DFT results

cadmium telluride / PBE+SOC / hole mass (harmonic mean over directions) 0.101 m_e; vs measured: hole mass = 0.63 m_e (zincblende, 300 K)
cubic boron arsenide, at 2.5 GPa / revPBE / hole mass (harmonic mean over directions) 0.237 m_e
aluminum nitride, +0.5% biaxial strain in the (10-10) plane / PBE+D4 / hole mass (harmonic mean over directions) 0.667 m_e / energy relative to the unstrained cell 0.614 meV/atom / mean in-plane stress, positive in tension 2.001 GPa
RbLi3I4 in Pm-3m, no. 221 / DFT-PBEsol / hole mass (harmonic mean over directions) 0.718 m_e / shear modulus (Hill average) 8.84 GPa / Young's modulus (Hill average) 22.61 GPa / highest zone-centre vibration of the computed cell 163.2 cm⁻¹ / Poisson's ratio (Hill average) 0.279 / longitudinal speed of sound in a polycrystal 2.765 km/s
KNa2CuO2 in I4mm, no. 107, at 4 GPa / DFT-PBEsol (remark: doubtful) / hole mass (harmonic mean over directions) 2.366 m_e
zinc silicon nitride in R-3m, no. 166, +0.8% biaxial strain in the (0001) plane / DFT-PBEsol / hole mass (harmonic mean over directions) 0.671 m_e / shear modulus (Hill average) 122.2 GPa / Young's modulus (Hill average) 313.3 GPa / elastic constant C11 515.1 GPa / elastic constant C12 125.4 GPa
rocksalt rubidium fluoride in Fm-3m, no. 225 / rSCAN (remark: doubtful) / hole mass (harmonic mean over directions) 2.839 m_e
SrTiO3 in Imma, -2.4% biaxial strain in the (001) plane, other dimensions held / DFT-PBE (remark: doubtful) / hole mass (harmonic mean over directions) 1.486 m_e
Zr3Si3N8 in R-3m / DFT-PBEsol / hole mass (harmonic mean over directions) 0.626 m_e
CdHgSSe in P3m1, no. 156 / r2SCAN+D3(BJ) / hole mass (harmonic mean over directions) 0.127 m_e
GaAl2P2As in I-4m2 / PBEsol+D3(BJ) / hole mass (harmonic mean over directions) 0.258 m_e
K4H3Br in Pm-3m, no. 221 / DFT-PBEsol (remark: doubtful) / hole mass (harmonic mean over directions) 4.771 m_e
Al4HfTiO10 in Amm2, no. 38 / DFT (LDA) / hole mass (harmonic mean over directions) 1.032 m_e
B3 zinc oxide, +2.4% uniaxial strain along [110], other dimensions held / PBE+D3(BJ) / hole mass (harmonic mean over directions) 0.339 m_e / energy relative to the unstrained cell 4.012 meV/atom / uniaxial stress, positive in tension 4.826 GPa; vs measured: unstrained ZnO (wurtzite, P63mc): hole mass = 0.59 m_e
1T-tin disulfide, +2% biaxial strain in the (0001) plane / PBE+D3 / hole mass (harmonic mean over directions) 0.347 m_e / energy relative to the unstrained cell 7.610 meV/atom / mean in-plane stress, positive in tension 2.536 GPa
2H-copper gallium oxide in P63/mmc, no. 194 / DFT-PBEsol (remark: doubtful) / hole mass (harmonic mean over directions) 3.455 m_e